Ba2TeSe (Pmmn, no. 59), p-type transport
functional: HSE06+SOC
peak τ-scaled power factor σS²/τ at room temperature under the constraint abs(S) ≥ 100 μV K⁻¹: 8.1 ×10¹⁰ W/(m K² s)

Cu4Na2S3 (C2/m, no. 12), p-type transport
functional: HSE06+SOC
maximum PF/τ at room temperature: 8.3 ×10¹⁰ W/(m K² s)
maximum PF/τ at 600 K: 20 ×10¹⁰ W/(m K² s)
maximum PF/τ at 900 K: 29 ×10¹⁰ W/(m K² s)

Sr3B6O11F2 (P2_1, no. 4), conduction-band electrons
functional: r²SCAN+SOC
maximum PF/τ at room temperature: 3.2 ×10¹⁰ W/(m K² s)
maximum PF/τ at 600 K: 8.8 ×10¹⁰ W/(m K² s)
maximum PF/τ at 900 K: 15 ×10¹⁰ W/(m K² s)

Sr2RhTaO6 (I4/m), electrons
functional: HSE06+SOC
maximum PF/τ at room temperature: 14 ×10¹⁰ W/(m K² s)
maximum PF/τ at 600 K: 36 ×10¹⁰ W/(m K² s)
maximum PF/τ at 900 K: 66 ×10¹⁰ W/(m K² s)

Cs2Pt (P63/mmc), holes
functional: r²SCAN+SOC
remark: The undoped crystal's own electrons and holes change the coefficient by 10 μV/K or more up to 10¹⁸ per cm³ at 900 K, and the second set's often at heavier doping and lower temperature too. Those values hang on the gap, and on giving electrons and holes the same relaxation time. HSE06 gives these bands a gap of 2.17 eV; The holes are so heavy that they may hop rather than move in bands, which the calculation assumes
maximum PF/τ at room temperature: 13 ×10¹⁰ W/(m K² s)
maximum PF/τ at 600 K: 14 ×10¹⁰ W/(m K² s)
maximum PF/τ at 900 K: 13 ×10¹⁰ W/(m K² s)

SnLaF7 (P2_1/c, no. 14), p-type transport
functional: HSE06+SOC
remark: The holes are so heavy that they may hop rather than move in bands, which the calculation assumes
maximum PF/τ at room temperature: 4.1 ×10¹⁰ W/(m K² s)
maximum PF/τ at 600 K: 4.1 ×10¹⁰ W/(m K² s)
maximum PF/τ at 900 K: 5.0 ×10¹⁰ W/(m K² s)

Zn2Ba2P2O (C2/m, no. 12), p-type transport
functional: r²SCAN+SOC
remark: The undoped crystal's own electrons and holes change the coefficient by 10 μV/K or more up to 10¹⁸ per cm³ at 900 K, and the second set's often at heavier doping and lower temperature too. Those values hang on the gap, and on giving electrons and holes the same relaxation time. r2SCAN usually makes a gap too narrow. HSE06 gives these bands a gap of 1.61 eV
maximum PF/τ at room temperature: 21 ×10¹⁰ W/(m K² s)
maximum PF/τ at 600 K: 43 ×10¹⁰ W/(m K² s)
maximum PF/τ at 900 K: 60 ×10¹⁰ W/(m K² s)

Mo3Bi10O24 (C2, no. 5), p-type transport
functional: HSE06+SOC
remark: The holes are so heavy that they may hop rather than move in bands, which the calculation assumes
maximum PF/τ at room temperature: 4.2 ×10¹⁰ W/(m K² s)
maximum PF/τ at 600 K: 6.3 ×10¹⁰ W/(m K² s)
maximum PF/τ at 900 K: 7.7 ×10¹⁰ W/(m K² s)

Mg6ZrO8 (Fm-3m), electrons
functional: HSE06+SOC
peak τ-scaled power factor σS²/τ at room temperature under the constraint abs(S) ≥ 100 μV K⁻¹: 2.4 ×10¹⁰ W/(m K² s)

Mg3Te2Se (Cc, no. 9), conduction-band electrons
functional: HSE06+SOC
peak τ-scaled power factor σS²/τ at room temperature under the constraint abs(S) ≥ 100 μV K⁻¹: 1.8 ×10¹⁰ W/(m K² s)
peak τ-scaled power factor σS²/τ at 600 K under the constraint abs(S) ≥ 100 μV K⁻¹: 12 ×10¹⁰ W/(m K² s)

ZrSr2O4 (Pbam, no. 55), conduction-band electrons
functional: HSE06+SOC
maximum PF/τ at room temperature: 3.8 ×10¹⁰ W/(m K² s)
maximum PF/τ at 600 K: 11 ×10¹⁰ W/(m K² s)
maximum PF/τ at 900 K: 20 ×10¹⁰ W/(m K² s)

Al10PtBa3O20 (C2/m, no. 12), conduction-band electrons
functional: HSE06+SOC
remark: The electrons are so heavy that they may hop rather than move in bands, which the calculation assumes
maximum PF/τ at room temperature: 0.66 ×10¹⁰ W/(m K² s)
maximum PF/τ at 600 K: 0.52 ×10¹⁰ W/(m K² s)
maximum PF/τ at 900 K: 0.74 ×10¹⁰ W/(m K² s)

PbCN2 (Pnma, no. 62), conduction-band electrons
functional: r²SCAN+SOC
maximum PF/τ at room temperature: 7.1 ×10¹⁰ W/(m K² s)
maximum PF/τ at 600 K: 17 ×10¹⁰ W/(m K² s)
maximum PF/τ at 900 K: 27 ×10¹⁰ W/(m K² s)

ScCuSrSeS2 (Cmcm, no. 63), p-type transport
functional: HSE06+SOC
peak τ-scaled power factor σS²/τ at room temperature under the constraint abs(S) ≥ 100 μV K⁻¹: 6.2 ×10¹⁰ W/(m K² s)

Bi2Te2S (P21/m), electrons
functional: HSE06+SOC
peak τ-scaled power factor σS²/τ at room temperature under the constraint abs(S) ≥ 100 μV K⁻¹: 17 ×10¹⁰ W/(m K² s)

Ba4SbPO (I4mm, no. 107), p-type transport
functional: r²SCAN+SOC
remark: The undoped crystal's own electrons and holes change the coefficient by 10 μV/K or more up to 10¹⁸ per cm³ at 900 K, and the second set's often at heavier doping and lower temperature too. Those values hang on the gap, and on giving electrons and holes the same relaxation time. r2SCAN usually makes a gap too narrow. HSE06 gives these bands a gap of 1.07 eV
peak τ-scaled power factor σS²/τ at room temperature under the constraint abs(S) ≥ 100 μV K⁻¹: 3.0 ×10¹⁰ W/(m K² s)
peak τ-scaled power factor σS²/τ at 600 K under the constraint abs(S) ≥ 100 μV K⁻¹: 9.1 ×10¹⁰ W/(m K² s)